Formula, Space group, Method, Density of states within about 0.2 eV of the Fermi level [states/eV per atom]
orthorhombic Ta3Rh, No. 63, r²SCAN+SOC, 0.727